DFT results

At the r²SCAN+U level, PdTiO3 (R-3) shows a maximum on-site magnetic moment of 1.24 μB, a saturation magnetic polarisation J_s of 0.00 T and an energy advantage of parallel spin alignment over the best alternative arrangement of -20 meV per magnetic atom. According to r²SCAN+rVV10, V₅Te₄ (C2/m, monoclinic) (remark: the magnetic order is undecided) has a maximum on-site magnetic moment of 2.21 μB, a saturation magnetic polarisation J_s of 0.00 T and an absolute DOS spin polarization at E_F of 0.00 %.